DFT results

With DFT (r2SCAN), we obtain for Ti6O2N (space group No. 162) a rigidity modulus of 102 GPa and a Young's modulus E of 263 GPa.
With PET-OMat corrected by r2SCAN, we obtain for MgVO3 (space group No. 63) a max(α_a, α_b, α_c) − min(α_a, α_b, α_c) for 300–1200 K (MD, DFT-corrected potential) of 8.1 10⁻⁶/K and a magnitude of the mean CLTE, 300 K to 1200 K of 5.6 10⁻⁶/K.
Calculations on Ba3P14(010) on a Ga2AsP(100) [zincblende (110)] substrate with r2SCAN+rVV10 yield a work of separation per unit area of 0.740 J m⁻², a minimum interfacial distance of 2.19 angstrom and an interface dipole potential of -0.0822 eV.
With r2SCAN+rVV10, we obtain for C24H12B2N4S4 (space group No. 2) an energy spacing of the two uppermost valence bands of 0.12 eV.
With HSEsol, we obtain for the (010) surface of CuInGa3 (space group P21/m) (3.9 Å film) (remark: doubtful) a WF of 4.3 eV.
Calculations on KGaMo2O8 (space group No. 15) with DFT (r2SCAN) yield an E above hull of 0.0 meV per atom, an E_coh of 5.31 eV/atom and a theoretical density of 3.64 g/cc.
Calculations on Mg3Hf2TiIr3Al3 (space group No. 44) (+1.5% isotropic strain within the (001) plane) with DFT (r2SCAN) yield an elastic strain energy of 3.818 meV per atom and a mean in-plane stress σ_∥ (positive = tensile) of 2.567 GPa.
Calculations on the (001) surface of Zr8Au (space group I4/mmm) (8.4 Å film) with HISS yield a density of states within about 0.2 eV of the Fermi energy of 0.646 states/eV per atom.
Calculations on MgZn3Se4 (space group No. 215) with PET-MAD-S 1.6 (machine-learned potential) (remark: without LO-TO splitting) yield a maximum zone-center phonon frequency (no LO-TO splitting) of 303 cm-1.
Calculations on wurtzite InP (space group P63mc) with r2SCAN+rVV10 yield a mean In Bader volume of 21.3 Å^3 and a mean P Bader volume of 29.6 Å^3.
Calculations on Na3MoN3 (space group No. 36) with DFT (r2SCAN) yield a rigidity modulus of 31 GPa and a Young's modulus E of 79 GPa.
With PBEsol + spin-orbit coupling, we obtain for Ba2TaO4 (space group No. 139) a resistivity ρ at 300 K of 36 μΩ cm.
With DFT (r2SCAN), we obtain for Y3AsS2 (space group No. 71) a bulk modulus B of 92 GPa.
With DFT (r2SCAN), we obtain for lanthanum tantalate (space group No. 141) a frequency of the lowest Γ-point optical mode (negative values denote imaginary frequencies) of 80.59 cm-1, a mean phonon thermal conductivity κ_ph at a temperature of 300 K of 5.616 W/m-K, a phonon thermal conductivity κ_ph in the plane normal to c at room temperature of 4.827 W/m-K, a κ_L along the c axis at room temperature of 7.194 W/m-K and a directionally averaged lattice thermal conductivity at room temperature without isotope scattering of 5.619 W/m-K.
Calculations on La2CoCrO6 (space group R-3) (at 600 K) with r2SCAN+U yield a median heat-carrier MFP of 2.3 nm, a median phonon group velocity (heat-carrying modes) of 2.8 km/s and a κ-weighted median phonon relaxation time of 1.1 ps.
With DFT (r2SCAN), we obtain for V6CrMn2 (space group C2/m) a plasma energy ħω_p of 3.90 eV, a root mean square (RMS) electron velocity on the Fermi surface of 2.84 ×10⁵ m/s, a ρ_0λ product of 10.1 ×10⁻¹⁶ Ω m², a lowest Drude plasma frequency of 2.73 eV, a ħω_p (max) of 5.20 eV and an electrical resistivity times electron mean free path (ρ·λ) for transport along the best axis of 5.73 ×10⁻¹⁶ Ω m².